Calculated properties

Cs3Rb3CaCl8 (R-3m) was studied in r²SCAN+rVV10, where its ab-plane hole mass equals 5.9 m_e and its m_h* along c equals 3.8 m_e. TbSBr (P21/c) was studied in r²SCAN+rVV10, where its atomic volume equals 25.7 A^3/atom. Within r2SCAN, NiRh2Se2 (Ibam) is found to have a perceptual lightness L* of 82, a redness (a*) of 1, a color parameter b* of 0.00 and a CIELAB chroma of 1. LuTiO3 (Pnma) was studied in r²SCAN+U, where its K_0 equals 189 GPa. Within r²SCAN+U, Ba3Ni6V2O8(AsO4)4 (P1) is found to have a C24 of 14.1 GPa, a C25 of -0.6 GPa, a C26 of -0.2 GPa, a C34 of 15.6 GPa, a C35 of 1.0 GPa and a C36 of -1.6 GPa. Within r2SCAN, Y2PtGa10 (I4/mmm) is found to have an imaginary part of the interband dielectric function at 0.5 eV of 86, an imaginary part of the interband dielectric function at 0.75 eV of 57, an imaginary part of the interband dielectric function at 1 eV of 37, an imaginary part of the interband dielectric function at 1.25 eV of 30, an imaginary part of the interband dielectric function at 1.5 eV of 33 and an imaginary part of the interband dielectric function at 2 eV of 32. Within r2SCAN, Mo6Cd7C4O4 (P-3m1) is found to have a formation energy from the elements of -0.65 eV atom⁻¹. Within r²SCAN+rVV10 shifted to the HSE06 gap, Ba3Sn2P4 (C2/c) is found to have a computed onset–gap separation (E_onset − E_gap) of 0.02 eV, a photon energy hν at the 10 per micron onset of direct absorption of 1.60 eV, an absorption coefficient at 589 nm from direct transitions of 23 per μm and an ideal solar conversion efficiency of a 0.5 micron thick PV cell without phonon-assisted absorption of 11.4 %. Ba2Al (I4/mmm) was studied in r2SCAN, where its density of states N(E) averaged over approximately E_F ± 0.2 eV equals 0.736 states/eV per atom and its mean magnitude of the group velocity on the Fermi surface equals 4.795 10⁵ m/s. As measured, Ag3Sb (Pmm2) has a density of 9.74 g/cm³ (dyscrasite). Ag3Sb (Pmm2) was studied in r2SCAN, where its modulus of rigidity equals 16.2 GPa, its Young's modulus equals 45.6 GPa, its Poisson ratio equals 0.41, its ρ equals 9.38 g cm⁻³, its bulk modulus B equals 80.1 GPa and its universal anisotropy index A^U equals 1.7. Within HSE06, BaTe6 (P21/m) is found to have a computed band gap of 0.00 eV. Within r2SCAN, Sc4Pt5Ag (P4/mmm) is found to have a volume-normalised absorption cross-section of a small spherical particle in water over 400–700 nm of 21 μm²/μm³ and a volume-normalised absorption cross-section of a small spherical particle in water over 700–1350 nm of 7.3 μm²/μm³. Ti3Mn2Fe (P4/mmm) (ε_biax = -3% in the (001) plane) was studied in PBEsol, where its strain component in the direction normal to (001) equals 2.003 %. ScGaAl2N4 (P3m1) (ε_[0001] = -1%, uniaxial) was studied in SCAN, where its computed lowest direct band-gap energy E_dir equals 3.535 eV. Within r²SCAN+rVV10, Ba2Bi (Pnma) is found to have a magnitude of the Ba spin magnetic moment with spin-orbit coupling of 0.16 μ_B and a total spin magnetic moment with spin-orbit coupling of 0.97 μB per formula unit. Hf2Rh5Sb (Pbam) was studied in r2SCAN, where its perceptual lightness L* equals 78, its redness (a*) equals 0.00, its color parameter b* equals 1 and its CIELAB chroma equals 1. ZrGe2 (P6/mmm) was studied in rSCAN, where its formation energy from the elements equals -0.10 eV atom⁻¹. Be2GeSiN4 (I-4) was studied in GW (G0W0 from r²SCAN), where its computed lowest direct bandgap equals 5.51 eV, its spectral weight of the quasiparticle peak at the VBM equals 0.81, its quasiparticle renormalization factor Z at the CBM equals 0.85, its computed band-gap energy (incl. SOC) equals 5.39 eV and its computed lowest direct bandgap including spin-orbit interaction equals 5.50 eV. Within r2SCAN, rock-salt YP (1 1 1) (terminated by half a plane of P, with Y beneath) is found to have a perpendicular relaxation of the outermost phosphorus atoms away from the slab's central plane of -0.20 Å. Within r²SCAN+rVV10, orthorhombic ZrSi2(001)/tetragonal HfSiO4(110) (remark: this method failed a lab check: work of separation) is found to have an ideal work of separation (W_sep) of 0.92 J m-2. Within r2SCAN, Ru2CrGe (1 1 1) (Fm-3m) (terminated by half a plane of Ru, with Ge beneath and, on the other side, terminated by half a plane of Ru, with Cr beneath) is found to have an average surface energy of the two slab faces of 2.86 J m-2 and a mean surface stress (f_xx + f_yy)/2 (tension positive) of 1.4 N/m. Within r2SCAN, Ba2ZnIn3Sn4 (P-4m2) is found to have a spectral reflectance R(λ) at 450 nm of 61 %, a spectral reflectance R(λ) at 550 nm of 61 %, a spectral reflectance R(λ) at 633 nm of 60 % and a spectral reflectance R(λ) at 650 nm of 59 %. Within r2SCAN, Ba5Tm8Zn4O21 (I4/m) is found to have a C11 of 249 GPa, a C12 of 82.6 GPa, a C13 of 70.1 GPa, a C33 of 310 GPa, a C44 of 45.9 GPa and a C66 of 65.2 GPa. Within r2SCAN, Rh2VGe (Pmmn) is found to have a max. atomic-sphere spin moment m_s of 1.23 μ_B. Within HSE06, V_N–C_N in sinoite (Si2N2O) (remark: C_N–v_N(0) can rearrange into a lower defect; C_N–v_N can rearrange into a lower defect; v_N(0) can rearrange into a lower defect; v_N can rearrange into a lower defect) is found to have an E_b (Fermi energy at mid-gap, positive means attraction) of 1.04 eV and an E_b (neutral defects, positive means attraction) of 1.66 eV. Within r²SCAN+rVV10 with HSE06 band edges, the As_i defect in CaAl2Si2-type BaMg2As2 (growth conditions giving the lowest defect formation energy) (remark: further charges may be stable) is found to have a formation energy (charge -3, Fermi level at VBM) of 7.10 eV. Within r2SCAN, BaCu2Ge3O9·H2O (Cmcm) is found to have an O–H nearest-neighbor distance of 0.99 Å, a Ge–O nearest-neighbor distance of 1.75 Å, a Cu–O nearest-neighbor distance of 1.92 Å and a Ba–O nearest-neighbor distance of 2.80 Å. CuSi2P3 (Imm2) was studied in r²SCAN + spin-orbit coupling (remark: The undoped crystal's own electrons and holes change the coefficient by 10 μV/K or more up to 10²⁰ per cm³ at 300 K, up to 10²⁰ at 600 K and up to 10²⁰ at 900 K, and the second set's often at heavier doping and lower temperature too. Those values, of which some even have their sign reversed, hang on the overlap, and on giving electrons and holes the same relaxation time. r2SCAN can close a real gap. HSE06 gives these bands a gap of 0.27 eV), where its intrinsic Seebeck coefficient along the a axis at 300 K equals -16 μV K⁻¹, its intrinsic Seebeck coefficient along the a axis at 600 K equals -29 μV K⁻¹, its intrinsic Seebeck coefficient along the a axis at 900 K equals -37 μV K⁻¹, its undoped thermopower at 300 K with ∇T along b equals -63 μV K⁻¹, its undoped thermopower at 600 K with ∇T along b equals -94 μV K⁻¹ and its undoped thermopower at 900 K with ∇T along b equals -124 μV K⁻¹. Within HSE06 with r²SCAN's spin-orbit shift, the 2D heterostructure MoSeS/W0.25Mo0.75S2 is found to have a computed bandgap of the bottom layer of 2.064 eV and a computed bandgap of the top layer of 1.938 eV. orthorhombic MgSiN2 was studied in r2SCAN, where its Si–N nearest-neighbor distance equals 1.73 Å and its Mg–N nearest-neighbor distance equals 2.07 Å. Within r2SCAN, V2S3 (P-1) is found to have a mean V Bader volume of 9.4 Å3 and a mean S Bader volume of 22.4 Å3. PdC10N2H8Cl4 (P-1) was studied in r²SCAN+rVV10, where its H–C nearest-neighbor distance equals 1.08 Å, its N–C nearest-neighbor distance equals 1.34 Å, its shortest C–C distance equals 1.38 Å, its C–Cl nearest-neighbor distance equals 1.73 Å, its N–Pd nearest-neighbor distance equals 2.01 Å and its Pd–Cl nearest-neighbor distance equals 2.32 Å.